Computed values

compound, symmetry, theory, result
15R-ZnS, R3m, r²SCAN, unit cell volume (hexagonal axes) 586.5 Å³; number of atoms in the cell 30
Pt2ZnCu5, I4/mmm, GGA-PBEsol, unit cell volume (16 atoms) 200.1 Å³
NbMoCr2C2, P4mm, vdW-DF3-opt1, unit cell volume 66.67 Å³; number of atoms in the cell 6; volume per atom 11.11 Å³
NiSb2O6, P42/mnm, r2SCAN+U+rVV10, unit cell volume 199.6 Å³; number of formula units Z 2